Simulation summary

| Compound | Symmetry | Functional | Result |
|---|---|---|---|
| ordered LiMg$_{0.25}$Cd$_{0.75}$ | P$\bar{4}$m2, tetragonal | DFT-r2SCAN | ρλ figure of merit along the worst transport axis 12.5 ×10⁻¹⁶ Ω m² |
| RbNdSe2 | R-3m | r²SCAN+rVV10 | ratio of bulk modulus to shear modulus 1.63; longitudinal speed of sound 3.75 km/s; speed of sound (transverse waves) 2.18 km/s; average speed of sound 2.42 km/s; Debye temperature (Θ$_D$) 226 K; κ$_{min}$ 0.45 W/(m K) |